Computed values

With hybrid DFT (HSE06), we obtain for BaY2NiO5 (#71) a largest absolute integrated magnetization in any Ni atomic sphere of 1.63 μ_B. Calculations on Ba4LuRe2O12 (#166) with hybrid DFT (HSE06) yield a largest absolute integrated magnetization in any Re atomic sphere of 0.22 μ_B.